compound  space group  functional  isochoric heat capacity (50 K) [J/(mol K)]  isochoric heat capacity (100 K) [J/(mol K)]  isochoric heat capacity (200 K) [J/(mol K)]  isochoric heat capacity (298 K) [J/(mol K)]  isochoric heat capacity (600 K) [J/(mol K)]  isochoric heat capacity (1000 K) [J/(mol K)]
Ba1 Bi1 Ga1 O4  P2₁/m  r2SCAN  45.5  81.9  121.8  143.5  165.2  170.8